Calculations on BaMg₂Ge₂ in I4/mmm with DFT-r2SCAN yield a Ge–Ge nearest-neighbor distance of 2.64 angstrom, a Mg–Ge nearest-neighbor distance of 2.78 angstrom and a Ba–Ge nearest-neighbor distance of 3.55 angstrom. With DFT-r2SCAN, we obtain for Y3Ag2 in P4/mmm an Y–Ag nearest-neighbor distance of 3.12 angstrom and an Y–Y nearest-neighbor distance of 3.62 angstrom. With r2SCAN+rVV10, we obtain for (N₂H₆)₂(N₂H₅)₂(P₆O₁₈) in P1̄ a N–H nearest-neighbor distance of 1.02 angstrom and a P–O nearest-neighbor distance of 1.48 angstrom. Calculations on KBiSn₂Br₈ in P2/m with r2SCAN+rVV10 yield a Bi–Br nearest-neighbor distance of 2.87 angstrom, a Sn–Br nearest-neighbor distance of 2.87 angstrom and a K–Br nearest-neighbor distance of 3.15 angstrom. Calculations on RbSnICl2 in P21/m with r2SCAN+rVV10 yield a Sn–Cl nearest-neighbor distance of 2.49 angstrom, a Sn–I nearest-neighbor distance of 3.01 angstrom and a Rb–Cl nearest-neighbor distance of 3.28 angstrom. Calculations on Rb₂CoI₄ in P2₁/m with r2SCAN+U+rVV10 yield a Co–I nearest-neighbor distance of 2.60 angstrom and a Rb–I nearest-neighbor distance of 3.60 angstrom. Calculations on LaNd₅N₆ in C2/m with DFT-r2SCAN yield a Nd–N nearest-neighbor distance of 2.56 angstrom and a La–N nearest-neighbor distance of 2.61 angstrom. Calculations on AmVSiO₅ in P1̄ with r2SCAN+U yield a Si–O nearest-neighbor distance of 1.63 angstrom, a V–O nearest-neighbor distance of 1.87 angstrom and an Am–O nearest-neighbor distance of 2.24 angstrom. Calculations on La₂O₂(O₂) in C2/m with DFT-r2SCAN yield an O–O nearest-neighbor distance of 1.48 angstrom and a La–O nearest-neighbor distance of 2.41 angstrom. With DFT-r2SCAN, we obtain for BaAgO₂ in Cmcm an Ag–O nearest-neighbor distance of 2.09 angstrom and a Ba–O nearest-neighbor distance of 2.60 angstrom. With DFT-r2SCAN, we obtain for MnCoGe in P4/nmm a Co–Ge nearest-neighbor distance of 2.36 angstrom and a Mn–Ge nearest-neighbor distance of 2.60 angstrom. Calculations on RbLaO₂ in R3̄m with DFT-r2SCAN yield a La–O nearest-neighbor distance of 2.47 angstrom and a Rb–O nearest-neighbor distance of 2.99 angstrom. With DFT-r2SCAN, we obtain for NpP₂ClO₈ in C2/m a P–O nearest-neighbor distance of 1.52 angstrom, a Cl–O nearest-neighbor distance of 1.94 angstrom and a Np–O nearest-neighbor distance of 2.11 angstrom. Calculations on BaRhIn₆ in P4/mmm with DFT-r2SCAN yield a Rh–In nearest-neighbor distance of 2.79 angstrom, an In–In nearest-neighbor distance of 2.81 angstrom and a Ba–In nearest-neighbor distance of 3.63 angstrom. Calculations on TlCoPaS3 in Cmcm with DFT-r2SCAN yield a Co–S nearest-neighbor distance of 2.28 angstrom, a Pa–S nearest-neighbor distance of 2.68 angstrom and a Tl–S nearest-neighbor distance of 3.26 angstrom. With DFT-r2SCAN, we obtain for Li₂MgIr in P4̄3m a Li–Li nearest-neighbor distance of 2.46 angstrom, a Li–Ir nearest-neighbor distance of 2.64 angstrom and a Mg–Ir nearest-neighbor distance of 2.67 angstrom.